Calculated properties

compound & symmetry & case & expt. & theory & remark & result \\
\hline
Co$_{2}$Ca$_{3}$Ge$_{7}$ & Cmmm, No. 65 & - & - & DFT (r2SCAN) & - & width of the energy range where the principal components of Re ε differ in sign 0.00 eV; average interband ε₂ between 800 and 2500 nm 39 \\
Y8Sb3Te4S & R-3m & - & - & r²SCAN+rVV10 & - & average Bader volume per Y atom 16.9 Å³; average Bader volume per Sb atom 40.6 Å³; average Bader volume per Te atom 41.2 Å³; average Bader volume per S atom 30.1 Å³ \\
Na3LaAc2S6 & C2/m & - & - & hybrid DFT (HSE06) & - & computed E$_{g}$^dir 3.64 eV; computed electronic band gap E$_{g}$ with SOC included 3.49 eV; computed SOC-corrected minimum direct gap 3.62 eV \\
Pt$_{2}$NiFe & P4/mmm, No. 123 & neutral V$_{\mathrm{Fe}}$, in the iron-rich limit & - & DFT (r2SCAN) & - & formation energy 1.42 eV \\
GaCuAg$_{2}$S$_{4}$ & I$\bar{4}$2m, No. 121 & - & - & DFT (r2SCAN) & - & E$_{form}$ -0.34 eV atom⁻¹ \\
ZnCuF$_{4}$ & I$\bar{4}$, No. 82 & - & - & DFT (r2SCAN) & - & hole effective mass m$_{h}$* in the (001) plane 20 m_e; effective mass of holes in the c direction 32 m_e \\
ZnMg$_{3}$Te$_{4}$ & P$\bar{4}$3m, No. 215 & Zn$_{\mathrm{Te}}$ & - & r²SCAN+rVV10 with HSE06 band edges & further charges may be stable & no. of unpaired e⁻ (charge +2) 0.00; no. of unpaired e⁻ (charge +1) 1; no. of unpaired e⁻ (charge 0) 0.00; no. of unpaired e⁻ (charge -1) 1 \\
Mn$_{3}$Ge & Pm$\bar{3}$m, No. 221 & (311) surface plane, d$_{slab}$ = 5.4 Å & - & optPBE-vdW & doubtful & E$_{vac}$ − E$_{F}$ 4.37 eV \\
Ba5GeO4Br6 & C2/c & - & - & r²SCAN+rVV10 & - & average Bader volume per Ba atom 26.2 Å³; average Bader volume per Ge atom 8.3 Å³; average Bader volume per O atom 17.1 Å³; average Bader volume per Br atom 37.9 Å³ \\
dolomite (CaMgC$_{2}$O$_{6}$) & - & - & density 2.85 g/cm³ (dolomite, specific gravity) & DFT (r2SCAN) & - & ρ 2.89 g/cm³; decomposition energy (negative if stable) -6 meV/atom; cohesive energy 5.92 eV atom⁻¹ \\
WRh$_{2}$Ba$_{3}$O$_{9}$ & P6$_{3}$/mmc, No. 194 & - & - & DFT (r2SCAN) & - & position of the strongest infrared absorption band 650 1/cm; IR intensity of the most intense mode 3314 km/mol; total infrared absorption intensity 15611 km/mol; highest infrared-active longitudinal optical mode frequency 754 1/cm \\
AgYO$_{2}$ & R$\bar{3}$m, No. 166 & - & - & DFT (r2SCAN) & - & net spin moment 0.00 μB/atom \\
Mg2InVO6 & R3 & - & - & DFT (r2SCAN) & - & average Bader volume per Mg atom 4.6 Å³; average Bader volume per In atom 11.9 Å³; average Bader volume per V atom 6.4 Å³; average Bader volume per O atom 13.1 Å³ \\
Pd$_{2}$Ba$_{6}$I$_{3}$Cl & C2/m, No. 12 & - & - & r²SCAN+rVV10 & - & distance to the convex hull 19 meV/atom; cohesive energy 3.71 eV atom⁻¹; ρ 5.12 g/cm³; ΔE$_{f}$ with SOC -1.373 eV atom⁻¹ \\
InAlTe2 & I4/mcm & - & - & hybrid DFT (HSE06) & - & computed E$_{gap}$ 0.20 eV \\
amorphous SiO2/largely crystalline HfO2 with an oxide layer of 50% Eu and 50% Rb & - & - & - & DFT (r2SCAN) & a learned potential made the glass & V$_{t}$ shift -1.350 V; additional thickness 2.817 Å; formation energy E$_{f}$ per cation (crystalline oxide reference) -1.070 eV \\
CoRu$_{7}$Ta$_{2}$ & P3m1, No. 156 & - & - & DFT (r2SCAN) & - & net spin moment 0.14 μB/atom \\
SnCdAsP & Cc, No. 9 & p-type carriers & - & r²SCAN with spin–orbit coupling & The undoped crystal's own electrons and holes change the coefficient by 10 μV/K or more up to 10¹⁸ per cm³ at 600 K and up to 10¹⁹ at 900 K, and the second set's often at heavier doping and lower temperature too. Those values, of which some even have their sign reversed, hang on the gap, and on giving electrons and holes the same relaxation time. r2SCAN usually makes a gap too narrow. HSE06 gives these bands a gap of 0.74 eV & maximum power factor divided by relaxation time at 300 K with a Seebeck coefficient magnitude of at least 100 μV/K 8.0 ×10¹⁰ W/(m K² s); maximum power factor divided by relaxation time at 600 K with a Seebeck coefficient magnitude of at least 100 μV/K 33 ×10¹⁰ W/(m K² s) \\
Ti$_{6}$C$_{3}$N & C2, No. 5 & - & - & DFT-PBEsol & - & E$_{form}$ -1.05 eV atom⁻¹ \\
YCrB$_{2}$O$_{6}$ & R$\bar{3}$, No. 148 & - & - & r²SCAN+U & - & site-resolved magnetic moment (Cr) 2.48 μB \\
Zr$_{2}$TiS$_{2}$Se$_{4}$ & C2/m, No. 12 & under biaxial strain of +2.25% in the (010) plane & - & rVV10 & - & lowest optical phonon frequency at Γ (imaginary shown as negative) -110.3 1/cm \\
perovskite CrCaO$_{3}$ & - & - & bulk modulus 189 GPa (perovskite, 298 K, high-pressure x-ray diffraction) & r²SCAN+U & - & modulus of rigidity 108 GPa; E-modulus 274 GPa; Poisson's ratio 0.26; ρ 4.44 g/cm³; bulk modulus of elasticity 194 GPa; universal elastic anisotropy (A$_{U}$) 0.08 \\
Li₂YMnSe₄ & P2/m & - & - & DFT (r2SCAN) & - & μ$_{0M}$ 0.28 T; spin polarization at the Fermi level 100 % \\
Pd5Cu2Te & I4/mmm & - & - & DFT (r2SCAN) & - & average Bader volume per Pd atom 15.7 Å³; average Bader volume per Cu atom 11.5 Å³; average Bader volume per Te atom 18.2 Å³ \\